Calculated properties

compound; symmetry; method; ρ [g cm⁻³]; energy relative to competing phases [meV per atom]; crystal binding energy relative to isolated atoms [eV per atom]
BeMg2N2; P21/c; r²SCAN; 3.08; 137; 4.29